Simulation summary

## Nb2TaO6 (0 0 1) surface (P42/mnm, #136), 13.1 Å film
DFT (PBEsol) results
electron work function: 3.25 eV

## Sc4Y3LaO12 (Pm, #6), electrons
r2SCAN + SOC results
absolute Seebeck coefficient S(T = 300 K) at doping level N = 1e+18 cm⁻³: -643 uV/K
absolute Seebeck coefficient S(T = 300 K) at doping level N = 1e+19 cm⁻³: -445 uV/K
absolute Seebeck coefficient S(T = 300 K) at doping level N = 1e+20 cm⁻³: -253 uV/K
absolute Seebeck coefficient S(T = 300 K) at doping level N = 1e+21 cm⁻³: -99 uV/K

## FeZr4 (I4/m, #87)
r2SCAN + SOC results
μ_orb of Zr (spins ∥ c): -0.005 Bohr magnetons

## TiHf4N4 (I4/m, #87)
r2SCAN+DMFT at 600 K results
minimum of the magnetic-ion character at the VBM and at the CBM (DMFT, 0 if gapless or if the gap is set by a wide band): 0.00 %

## Cr2Zr (1 1 0) surface (I41/amd, #141), outermost layer half a plane of Cr, subsurface Zr
r2SCAN meta-GGA results
outward displacement of the outermost Cr atoms relative to the slab centre: -0.02 angstrom

## In4Cu3Sr8N5 (Immm, #71)
r2SCAN meta-GGA results
remark: metallic, and in good metals electrons carry most of the heat
Pugh's ratio B/G: 1.83
longitudinal sound velocity: 4.20 km/s
sound velocity vT (shear mode): 2.36 km/s
Debye sound velocity vD: 2.63 km/s
Debye temperature: 277 K
minimum lattice contribution to the thermal conductivity: 0.62 W m-1 K-1

## sulvanite VCu3S4, elements: metals
r2SCAN meta-GGA results
minimum site-exchange energy of two unlike atoms: 2.85 eV

## Pt2ThGe2 (P4/nmm, #129)
r2SCAN meta-GGA results
computed electronic band gap: 0.00 eV

## Pt6PdMo (P4/mmm, #123)
r2SCAN meta-GGA results
mean net atomic charge of Mo from Bader analysis: 1.33 e
mean net atomic charge of Pd from Bader analysis: 0.10 e
mean net atomic charge of Pt from Bader analysis: -0.24 e

## InTl3Se4 (I-42m, #121), temperature: 300
r2SCAN+rVV10 results
c-axis phonon thermal conductivity κph at T = 300 K (Boltzmann transport equation, r²SCAN meta-GGA): 0.96 W m-1 K-1

## Np2N2Se (P-3m1, #164)
HSE06 hybrid DFT results
computed Eg^dir: 1.72 eV

## Al3Ca3SbSi2O14 (P321, #150)
r2SCAN meta-GGA results
net magnetization: 0.00 μB per atom

## Li4Ca3Ge2N6 (C2/m)
r2SCAN meta-GGA results
average Bader volume of Li: 3.0 Å³
average Bader volume of Ca: 12.7 Å³
average Bader volume of Ge: 9.4 Å³
average Bader volume of N: 18.1 Å³

## MoW2Se6 (P-6m2, #187), Se vacancy defect (VSe), site 2h at 1/3 2/3 0.41
r2SCAN+rVV10 with HSE06 band edges results
remark: further charges may be stable
0–0 transition energy for hole capture starting from charge state -1: 1.31 eV
reorganization energy for hole capture by the q = -1 defect: 0.09 eV
mean phonon energy ħω for hole capture at q = -1: 18 meV
lower limit on the Huang–Rhys factor for hole capture by a center of charge -1: 4.9
classical barrier for nonradiative hole capture in charge state -1: 4.16 eV
free-to-bound emission peak (radiative hole capture, initial q = -1): 1.22 eV

## La5C2Br9 (Pnma, #62)
r2SCAN+rVV10 results
nearest-neighbour C–C distance: 1.47 angstrom
shortest La–C distance: 2.30 angstrom
shortest La–Br distance: 2.93 angstrom

## Ir2InScSr3Ba3O12 (R32, #155)
r2SCAN meta-GGA results
heat of formation: -2.51 eV/atom

## BaAu2 (P6/mmm)
r2SCAN meta-GGA results
K0: 51 GPa

## Ca3NiMnO6 (R-3c), (02-21) surface, ending in O over CaNiO (out of CaNiO2) and O and, on the other side, ending in O (out of CaNiO2) over O and Ca
r2SCAN+U results
averaged surface energy E_surf: 1.54 J/m^2
occupied surface-state energy relative to the VBM: 0.78 eV
unoccupied surface-state depth (Ec − Ess): 0.46 eV
mean tensile surface stress τ (in-plane average): 0.5 N/m

## Cd6Te5Se (Cm, #8)
PET-OMat-S (machine-learned potential) results
transverse sound velocity vt of the polycrystalline aggregate: 1.572 km/s
Debye characteristic temperature from elastic data: 160.2 K

## SrBi2SnO6 (R3), at 4 GPa
r2SCAN+D3(BJ) results
εs: 35.1

## RuV2 (I4/mmm, #139)
r2SCAN meta-GGA results
average volume per atom: 13.2 Å³ per atom

## ZnBa2TeO6 (10-11) surface (R-3m, #166), outermost layer half a plane of Te, subsurface ZnO2, from the bulk band edges
r2SCAN meta-GGA results
surface EA: 2.73 eV

## InSr2SbO6 (C2/m, #12)
r2SCAN meta-GGA results
Pugh's ratio B/G: 2.42
longitudinal sound velocity: 6.15 km/s
sound velocity vT (shear mode): 3.17 km/s
Debye sound velocity vD: 3.55 km/s
Debye temperature: 446 K
minimum lattice contribution to the thermal conductivity: 1.2 W m-1 K-1

## PdTl2Na2O6 (C2/m, #12)
r2SCAN meta-GGA results
computed direct band gap with SOC: 1.94 eV